Calculated properties

Q: What does r2SCAN give for Sn3Pb3Se5Te (P3m1)?
A: The cell volume (Z = 1) is 350.3 Å³ and the volume per atom is 29.19 Å³.